{"compound": "Ir₄Cu₃", "space_group": "R3", "method": "CHGNet 0.3.0 (machine-learned potential)", "volume of the conventional unit cell (hexagonal axes, Z = 3) [Å³]": 286.1}
{"compound": "Ti3Mo2Pt", "space_group": "P4/mmm", "method": "HSE", "unit cell volume [Å³]": 93.03, "number of atoms in the cell": 6}